SnSi7C2Ge6 (space group Imm2) by r²SCAN -> volume of the unit cell 608.9 Å³, number of atoms in the cell 32